Simulation summary

Rh5Mg2Ge in Pbam / r2SCAN / mean Bader basin volume (Mg): 4.8 Å³ / mean Bader basin volume (Rh): 18.1 Å³ / mean Bader basin volume (Ge): 12.7 Å³
SrAgP (10-12) (P63/mmc)/CdGeAs2 (110) (I-42d) interface / r2SCAN+rVV10 / work of separation: 1.27 J/m² / shortest distance across: 2.38 Å / interface dipole: -1.64 eV
HgMgSe2 in I-42d, +1% uniaxial strain along [001] / HSE06 / volume: 28 Å³/atom
AgIBr2 in C2/m / r2SCAN+rVV10 shifted to the HSE06 gap / onset of direct absorption at 10 per μm: 2.35 eV / efficiency of an ideal solar cell 0.5 μm thick by direct absorption: 23.1 %
α-quartz SiO2 in P3221, vacancy of O next to a vacancy of O / HSE06 / binding energy (positive if they attract) (v_O(0) + v_O(0) → v_O–v_O(0)): 0.18 eV / binding energy (positive if they attract) (v_O(-1) + v_O(0) → v_O–v_O(-1)): 0.60 eV
Nd2MgIrO6 in P21/c / r2SCAN / volume: 12 Å³/atom
MgTaNbO6 in P21212 / r2SCAN / highest phonon frequency: 912 cm-1 / highest longitudinal phonon frequency at gamma: 911 cm-1 / mean phonon frequency: 392 cm-1 / Debye temperature of the mean phonon frequency: 753 K / widest phonon gap: 0 cm-1 / zero point energy: 73.0 meV/atom
NbEuNaKO5 in P4/nmm, 151Eu Mössbauer resonance / r2SCAN / isomer shift against EuF3 (Eu): 0.4 mm/s
C_Ge at the NiGe(010)/Ge(001) interface, 1.55×10¹⁴ per cm² / r2SCAN (remark: an idealized interface; this method failed its lab check) / energy relative to the main interface site (in place of Ge, in the interior of Ge): 0.82 eV / energy relative to the main interface site (in place of Ge, in the seventh atomic layer of Ge): 0.81 eV / energy relative to the main interface site (in place of Ge, in the third atomic layer of Ge): 0.69 eV / energy relative to the main interface site (in place of Ge, in the first atomic layer of Ge): 0.84 eV / energy relative to the main interface site (as an interstitial, in the interface): -0.05 eV / energy relative to the main interface site (in place of Ge, in the first atomic layer of NiGe): 0.00 eV
Ge4SeS3 in P-1 / r2SCAN+SOC (remark: The undoped crystal's own electrons and holes change the coefficient by 10 μV/K or more up to 10¹⁸ per cm³ at 900 K, and the second set's often at heavier doping and lower temperature too. Those values hang on the gap, and on giving electrons and holes the same relaxation time. r2SCAN usually makes a gap too narrow. HSE06 gives these bands a gap of 1.60 eV) / undoped carriers of each sign (600 K): 5.4e+14 per cm³ / undoped carriers of each sign (900 K): 7e+16 per cm³
PbAgSF in P4/nmm / r2SCAN / energy above hull: 14 meV/atom / cohesive energy: 3.54 eV/atom / density: 8.00 g/cm³ / formation energy with spin-orbit coupling: -1.074 eV/atom
SiGe3 in R3m / r2SCAN50 / volume: 21 Å³/atom